Simulation summary

When hexagonal Pd3Cd [P6_3/mmc, #194] is calculated with HISS, the unit-cell volume (8 atoms) is 128.2 Å³.
We ran r2SCAN meta-GGA on Ca2FeIr2 [Immm] and found that its unit-cell volume is 201.4 Å³ and its number of formula units Z is 2.
We ran DFT (PBEsol) on A15 V3Si [Pm-3n, #223] and found that its unit-cell volume (8 atoms) is 100.6 Å³.
When tetragonal Pt3CuAl8 [P4/mmm, #123] is calculated with r2SCAN meta-GGA, the unit-cell volume (12 atoms) is 202.0 Å³.
When PtVO2 [C2/m] is calculated with r²SCAN+U, the unit-cell volume (Z = 2) is 91.04 Å³ and the volume per atom is 11.38 Å³.
We ran r2SCAN meta-GGA on rhombohedral Ca2Si3S [R-3m, #166] and found that its unit-cell volume (hexagonal axes, Z = 6) is 798.8 Å³ and its volume per atom is 22.19 Å³.
We ran r2SCAN meta-GGA on tetragonal Sr11Re4O24 [I4_1/a, #88] and found that its unit-cell volume (156 atoms) is 2201 Å³.
We ran r2SCAN meta-GGA on tetragonal MgPd2Zn [I4/mmm, #139] and found that its unit-cell volume is 117.4 Å³ and its number of atoms in the cell is 8.
When RbKNaAs [P63mc] is calculated with DFT-LDA, the unit-cell volume is 251.1 Å³ and the number of atoms in the cell is 8.
When Ti3MoC3N [R3m] is calculated with DFT (PBEsol), the unit-cell volume (hexagonal axes) is 234.8 Å³ and the number of formula units Z is 3.
When orthorhombic GdPd2Ga2Si [Cmmm, #65] is calculated with DFT (PBEsol), the unit-cell volume is 200.7 Å³ and the number of atoms in the cell is 12.
We ran HSE06 hybrid DFT on monoclinic CaLaAlGaSi2 [C2/m, #12] and found that its unit-cell volume is 536.1 Å³, its number of formula units Z is 4 and its volume per atom is 22.34 Å³.
We ran DFT (PBEsol) on orthorhombic In4AlP4Bi [Imm2, #44] and found that its unit-cell volume (20 atoms) is 527.7 Å³ and its volume per atom is 26.38 Å³.
We ran PET-OMat-S (machine-learned potential) on CsCl-type NiTi and found that its unit-cell volume (2 atoms) is 27.12 Å³ and its volume per atom is 13.56 Å³.
When O3-NaVO2 is calculated with r²SCAN+U, the unit-cell volume (hexagonal axes, 12 atoms) is 125.4 Å³.
We ran MACE-MPA-0 (machine-learned potential) on tetragonal Sr2AgO4 [I4/mmm, #139] and found that its unit-cell volume (14 atoms) is 212.0 Å³.
When Sr4BiTe2Br [I4/mmm] is calculated with optB88-vdW, the unit-cell volume (16 atoms) is 592.4 Å³.
When rhombohedral Ba3NiO4 [R-3c, #167] is calculated with DFT (PBE), the unit-cell volume (hexagonal axes, 48 atoms) is 901.9 Å³.
We ran PET-MAD-S 1.6 (machine-learned potential) on orthorhombic NbRh2Hg [Fmmm, #69] and found that its unit-cell volume is 255.9 Å³ and its number of formula units Z is 4.
We ran MACE-MPA-0 (machine-learned potential) on trigonal ScGaAl2O6 [P-3m1, #164] and found that its unit-cell volume is 102.6 Å³ and its number of atoms in the cell is 10.
We ran DFT (PBEsol) on trigonal Sn2SiC [P3m1, #156] and found that its unit-cell volume is 84.55 Å³ and its number of formula units Z is 1.
When CsCl-type DyMg is calculated with r2SCAN meta-GGA, the unit-cell volume is 54.36 Å³ and the number of formula units Z is 1.
When trigonal Ca2Ni3 [P-3m1, #164] is calculated with r2SCAN meta-GGA, the unit-cell volume is 111.1 Å³, the number of formula units Z is 1 and the volume per atom is 22.21 Å³.
We ran r2SCAN meta-GGA on hexagonal BaThF6 [P-6m2, #187] and found that its unit-cell volume (Z = 1) is 120.2 Å³.
When LaOsAl4Si2 [P4/mmm] is calculated with DFT (PBE), the unit-cell volume (Z = 1) is 148.6 Å³.
When ZrGeO4 [I41/a] is calculated with DFT (PBEsol), the unit-cell volume (24 atoms) is 249.6 Å³.
We ran MACE-MPA-0 (machine-learned potential) on Mg4PdAg [P4/mmm] (remark: doubtful: it relaxed to a cell whose proportions differ from the given one's by over 8%) and found that its unit-cell volume is 112.9 Å³ and its number of atoms in the cell is 6.
When δ-Pd2Al3 is calculated with r2SCAN meta-GGA, the unit-cell volume is 79.50 Å³ and the number of formula units Z is 1.
When orthorhombic In4Te3 [Pnnm, #58] is calculated with vdW-DF3-opt2, the unit-cell volume is 904.1 Å³ and the number of formula units Z is 4.
We ran DFT-LDA on tetragonal Rb2CdF4 [I4/mmm, #139] and found that its unit-cell volume is 252.3 Å³ and its number of formula units Z is 2.
When SnBi2HfO6 [R3] is calculated with DFT (PBEsol), the unit-cell volume (hexagonal axes, Z = 3) is 446.4 Å³.
When rhombohedral Ba2Pd6GaSb [R-3m, #166] is calculated with r2SCAN meta-GGA, the unit-cell volume (hexagonal axes, Z = 3) is 703.2 Å³.